{"formula": "In4TeSe2", "sg": "Pnnm", "xc": "r2SCAN+rVV10", "magnetic moment [μB per formula unit]": 0.00}
{"formula": "CaIr3", "sg": "R-3m", "xc": "r²SCAN", "magnetic moment per formula unit [μB]": 0.00}
{"formula": "Ba2LaRuO6", "sg": "P-1", "xc": "HSE", "remark": "not the ground state", "magnetic moment [μB/formula unit]": 3.0}
{"formula": "Cd3FeCu2O6", "sg": "C2/m", "xc": "HSE", "remark": "another spin order may be lower", "net moment [μB/formula unit]": 6.0}
{"formula": "RbBi3O4Cl2", "sg": "Amm2", "xc": "r²SCAN", "net magnetisation per formula unit [Bohr magnetons]": 0.00}
{"formula": "BeGa2I4", "sg": "P1", "xc": "r2SCAN+rVV10", "magnetic moment per formula unit [μB]": 0.00}
{"formula": "titanium mononitride (TiN)", "sg": "P-6m2", "xc": "OFR2", "remark": "another spin order may be lower", "net moment [μB/formula unit]": 0.68}
{"formula": "MoInSi2", "sg": "P4/mmm", "xc": "r2SCAN+rVV10", "total magnetic moment [μB per formula unit]": 0.00}